Calculated properties

Within rSCAN, the cesium aluminum sulfide CsAlS2 [C2/c, No. 15] (+2.4% [010] uniaxial strain) is found to have a calculated direct gap Eg,dir of 3.987 eV.
Within r2SCAN meta-GGA, HfO9Si3Sr [P-6c2, No. 188] (remark: signs depend on the cell's orientation) is found to have an EO coefficient r22 of -0.89 pm/V.